DFT results

Zn2Y6Ga3Si (space group I4mm), on the lattice of Mg2Y6Ga3Si; SevenNet-l3i5 (machine-learned potential); minimum optical phonon frequency ω_min at the Γ point (imaginary modes negative): 58.24 cm-1
nickel orthosilicate spinel, (110) plane strained biaxially by +1.6%; Hartree-Fock; minimum optical phonon frequency ω_min at the Γ point (imaginary modes negative): 149.2 cm-1
W4S3Se5 (space group P3m1), -2.4% biaxial strain in the (0001) plane; rVV10; minimum optical phonon frequency ω_min at the Γ point (imaginary modes negative): 15.37 cm-1
HfZrO4 (HZO) (space group Pmmn), +1.5% shear deformation between [010] and [100]; PBEsol; minimum optical phonon frequency ω_min at the Γ point (imaginary modes negative): 37.40 cm-1; direction-averaged lattice contribution to the thermal conductivity at 300 K: 3.378 W/mK; average lattice thermal conductivity of the isotopically pure crystal at 300 K: 3.382 W/mK
MgHgZn2Te4 (space group P3m1); BEEF-vdW; minimum optical phonon frequency ω_min at the Γ point (imaginary modes negative): -31.99 cm-1
Sc2SnAs (space group R-3m); SevenNet-0 (machine-learned potential); minimum optical phonon frequency ω_min at the Γ point (imaginary modes negative): 88.35 cm-1
PtCoSi (space group F-43m); MACE-MPA-0 (machine-learned potential); minimum optical phonon frequency ω_min at the Γ point (imaginary modes negative): 206.7 cm-1
TaCu2 (space group P63/mmc); HSE06; minimum optical phonon frequency ω_min at the Γ point (imaginary modes negative): -52.59 cm-1
PdAl2 (space group Fm-3m), +2.25% shear deformation between [110] and [001]; HSE06; minimum optical phonon frequency ω_min at the Γ point (imaginary modes negative): 231.9 cm-1
Ba2CrSbO6 (space group C2/m), fixed Sr2CrSbO6 cell; PBEsol; minimum optical phonon frequency ω_min at the Γ point (imaginary modes negative): 96.94 cm-1
W2TiSi2C5 (space group R3m), under uniaxial strain of +3% in the [0001] direction, other dimensions fixed; PBEsol; minimum optical phonon frequency ω_min at the Γ point (imaginary modes negative): 46.39 cm-1
β-PbO2 (space group P42/mnm), -0.75% uniaxial strain along [100]; LDA; minimum optical phonon frequency ω_min at the Γ point (imaginary modes negative): -52.80 cm-1